- tetragonal Hf4Nb4Mo [I4/mmm], at the lattice parameters of Ta4Nb4Mo: PBEsol+DMFT electronic heat capacity coefficient γ 34.470 mJ/(mol K²)
- In3TeSe3 [R-3]: r2SCAN+rVV10 vibrational entropy (50 K) 57.4 J/(mol K), vibrational entropy (100 K) 134.4 J/(mol K), vibrational entropy (200 K) 239.4 J/(mol K), vibrational entropy (298 K) 305.9 J/(mol K), vibrational entropy (600 K) 425.6 J/(mol K), vibrational entropy (1000 K) 514.5 J/(mol K)
- Zr2Fe12P7 [P-6]: DFT (r2SCAN) energy above hull 9 meV/atom, cohesive energy 4.89 eV/atom, states at Fermi level 0.26 per eV per atom, unenhanced Sommerfeld coefficient 12.8 mJ/(mol K²), density 7.21 g/cm³
- WCoP8 [P-31c]: DFT (r2SCAN) energy above hull 52 meV/atom, cohesive energy 4.28 eV/atom, states at Fermi level 0.35 per eV per atom, unenhanced Sommerfeld coefficient 8.2 mJ/(mol K²), density 5.62 g/cm³, formation energy with spin-orbit coupling -0.293 eV/atom
- Co2Al2Si [P-3m1]: PBEsol+DMFT electronic heat capacity coefficient γ 8.925 mJ/(mol K²)
- thortveitite-type In2Si2O7: r2SCAN, harmonic, at constant volume harmonic heat capacity at 298 K by r2SCAN 186 J/(mol K)
- melt-quenched amorphous (Al2O3)0.487(B2O3)0.193(SiO2)0.319: r2SCAN+rVV10 (remark: a learned potential made the glass) vibrational entropy at 300 K 1.61 k_B per atom, zero-point energy 103 meV/atom
- Sc2Cu17 [P63/mmc]: r2SCAN, quasi-harmonic to first order, at constant pressure, with the electrons' part, if any heat capacity at constant pressure at 300 K by r2SCAN 466 J/(mol K)